rhombohedral La2SI2 (R-3m, No. 166) by r²SCAN+rVV10 -> imaginary part of the dielectric constant due to interband transitions at 0.5 eV 54, imaginary part of the dielectric constant due to interband transitions at 0.75 eV 23, imaginary part of the dielectric constant due to interband transitions at 1 eV 6.1, imaginary part of the dielectric constant due to interband transitions at 1.25 eV 3.1, imaginary part of the dielectric constant due to interband transitions at 1.5 eV 2.4, imaginary part of the dielectric constant due to interband transitions at 2 eV 6.2
hexagonal Ag3Zn (P63/mmc, No. 194) by r2SCAN -> imaginary part of the dielectric constant due to interband transitions at 0.5 eV 36, imaginary part of the dielectric constant due to interband transitions at 0.75 eV 24, imaginary part of the dielectric constant due to interband transitions at 1 eV 39, imaginary part of the dielectric constant due to interband transitions at 1.25 eV 16, imaginary part of the dielectric constant due to interband transitions at 1.5 eV 8.0, imaginary part of the dielectric constant due to interband transitions at 2 eV 3.5
LaMgMnGe2 (I-4m2) by r2SCAN -> imaginary part of the dielectric constant due to interband transitions at 0.5 eV 42, imaginary part of the dielectric constant due to interband transitions at 0.75 eV 30, imaginary part of the dielectric constant due to interband transitions at 1 eV 23, imaginary part of the dielectric constant due to interband transitions at 1.25 eV 19, imaginary part of the dielectric constant due to interband transitions at 1.5 eV 18, imaginary part of the dielectric constant due to interband transitions at 2 eV 19
monoclinic SrLa4Se5 (C2/m, No. 12) by r²SCAN+rVV10 -> imaginary part of the dielectric constant due to interband transitions at 3 eV 1.4, imaginary part of the dielectric constant due to interband transitions at 5 eV 7.5